Simulation summary

MgNi2Sn2 [Pmmn] by DFT (r2SCAN) => nickel 3d occupation number per atom 9.0, barycentre of the filled part of the Ni 3d band referenced to the Fermi energy -1.94 eV, tin 5s occupation number per atom 1.5, barycentre of the filled part of the Sn 5s band referenced to the Fermi energy -7.98 eV, tin 5p occupation number per atom 3.1, barycentre of the filled part of the Sn 5p band referenced to the Fermi energy -3.59 eV
Zr-Ta-Pd compound ZrTa2Pd9 [I4/mmm, No. 139] by DFT (r2SCAN) => average Bader charge of Zr 1.79 e, average Bader charge of Ta 1.60 e, average Bader charge of Pd -0.55 e
NbTeSe4 [P2_1/c, No. 14] by vdW-DF3-opt2 => density 5.67 g/cm^3, formation energy ΔE_cp relative to the most competing phases 97 meV per atom, total density of states (TDOS) at E_F 0.43 per eV per atom
V-Fe-Co-Ga compound VFeCo4Ga2 [R-3m, No. 166] by DFT (r2SCAN) => N(E_F) 0.25 per eV per atom
potassium tin vanadium selenide (KSnVSe4) [Pm, No. 6] by r²SCAN+rVV10 => avg. Bader vol. (K) 22.1 Å³, avg. Bader vol. (Sn) 16.6 Å³, avg. Bader vol. (V) 10.8 Å³, avg. Bader vol. (Se) 33.8 Å³
SmCr2Si2 [I4/mmm] by DFT (r2SCAN) => Drude plasma frequency 3.05 eV, √⟨v_F²⟩ 3.76 ×10⁵ m/s, ρλ 21.6 ×10⁻¹⁶ Ω m², plasma frequency along the direction where it is lowest 2.63 eV, largest principal value of ω_p 3.24 eV, ρλ product along the best axis 19.8 ×10⁻¹⁶ Ω m²
a-Ge0.11As0.19Se0.7 by r²SCAN with HSE06's shift (remark: a learned potential made the glass) => index of refraction at 1550 nm 2.605
U-Pt compound UPt [Cmcm, No. 63] by DFT (r2SCAN) => abs(m_spin) on U (SOC) 2.08 μ_B